DFT results

Li2Se(111) on InP(111)B, lattice match 2 by r2SCAN+rVV10 → work of separation 0.948 J/m2, shortest distance across the interface 2.41 Å, potential step due to the interface dipole -2.04 eV
Mg3Al2Se6 in R3 by r2SCAN and r2SCAN+rVV10 → frequency of the highest polar LO mode 393 cm-1